Calculated properties

According to r2SCAN meta-GGA, T-type Yb<sub>2</sub>S<sub>3</sub> has a unit-cell volume of 1973 Å³ and a number of formula units Z of 16.

According to GGA-PBE, Ca2AlNbO6 (space group P21/c) has a volume of the unit cell of 226.6 Å³ and a number of atoms in the cell of 20.

According to r2SCAN+rVV10, YbSrSi2P4 (space group C2) has a unit cell volume of 348.2 Å³, a number of formula units Z of 2 and a volume per atom of 21.76 Å³.

According to r2SCAN meta-GGA, FrTaF<sub>6</sub> (space group R-3, No. 148) has a conventional cell volume (hexagonal axes) of 457.9 Å³ and a number of atoms in the cell of 24.

According to rev-vdW-DF2, Sn<sub>2</sub>PtS<sub>6</sub> (space group C2/m, No. 12) has a unit cell volume (18 atoms) of 387.2 Å³.

According to DFT-LDA, Ti<sub>2</sub>CN (space group P4/mmm, No. 123) has a unit-cell volume of 37.46 Å³, a number of formula units Z of 1 and a volume per atom of 9.364 Å³.

According to r2SCAN meta-GGA, YV6Ge6 (space group P6/mmm) has a unit-cell volume of 199.3 Å³ and a number of atoms in the cell of 13.

According to MACE-MPA-0+D3(BJ) (machine-learned potential), 3R-MoSSe (space group R3m, No. 160) has a unit cell volume (hexagonal axes) of 167.9 Å³, a number of formula units Z of 3 and a volume per atom of 18.65 Å³.

According to DFT-LDA, KLi<sub>2</sub>F<sub>3</sub> (space group Immm, No. 71) has a cell volume V (Z = 2) of 129.0 Å³.

At the HSE06 hybrid DFT level, LaPtNAs (space group P4/nmm, No. 129) shows a unit cell volume of 143.5 Å³, a number of formula units Z of 2 and a volume per atom of 17.94 Å³.

At the r2SCAN meta-GGA level, YTa<sub>2</sub>Os<sub>3</sub> (space group P4mm, No. 99) shows a volume of the conventional unit cell (18 atoms) of 313.2 Å³ and a volume per atom of 17.40 Å³.

At the DFT-LDA level, PbZnO<sub>2</sub> (space group P4mm, No. 99) (remark: doubtful: it relaxed to a cell whose proportions differ from the given one's by over 8%) shows a volume of the conventional unit cell (Z = 1) of 58.20 Å³.

According to r2SCAN+U, Cu<sub>3</sub>NiO(PO<sub>4</sub>)<sub>2</sub> (space group P2<sub>1</sub>/c, No. 14) has a unit cell volume (60 atoms) of 634.8 Å³ and a volume per atom of 10.58 Å³.

According to r2SCAN meta-GGA, MgSO<sub>4</sub> (space group I4<sub>1</sub>/amd, No. 141) has a conventional cell volume (24 atoms) of 244.3 Å³.

According to vdW-DF3-opt2, Tl<sub>2</sub>Pb<sub>2</sub>O<sub>3</sub> (space group R-3m, No. 166) has a unit cell volume (hexagonal axes) of 425.5 Å³ and a number of formula units Z of 3.

According to r2SCAN+D4+SOC, CuBi (space group Pmma, No. 51) has a unit cell volume of 176.3 Å³, a number of atoms in the cell of 8 and a volume per atom of 22.03 Å³.

At the r2SCAN+rVV10 level, Na<sub>2</sub>PbSe<sub>2</sub> (space group P-3m1, No. 164) shows a cell volume V of 134.3 Å³ and a number of formula units Z of 1.

At the r2SCAN+SOC level, LaMoN2 (space group P4/mmm) shows a unit cell volume (4 atoms) of 57.51 Å³ and a volume per atom of 14.38 Å³.

At the r2SCAN+D3(BJ) level, NbW<sub>3</sub>S<sub>8</sub> (space group Pm, No. 6) shows a cell volume (Z = 1) of 222.3 Å³.

At the GGA-PBE level, Sc<sub>2</sub>PBi (space group R-3m, No. 166) shows a cell volume (hexagonal axes) of 272.3 Å³ and a number of formula units Z of 3.

According to GGA-PBEsol, Ni<sub>3</sub>ZnSi<sub>2</sub> (space group P6/mmm, No. 191) has a unit cell volume (6 atoms) of 76.76 Å³.

According to r2SCAN meta-GGA, NaSc8TaW3C9F6 (space group Cm) has a cell volume of 707.3 Å³ and a number of atoms in the cell of 56.

At the MACE-MPA-0 (machine-learned potential) level, IrRh<sub>2</sub>Al<sub>4</sub> (space group Cmmm, No. 65) shows a cell volume V of 210.5 Å³, a number of formula units Z of 2 and a volume per atom of 15.04 Å³.

At the r2SCAN meta-GGA level, KAuSe (space group Cmcm, No. 63) shows a unit cell volume (12 atoms) of 360.2 Å³.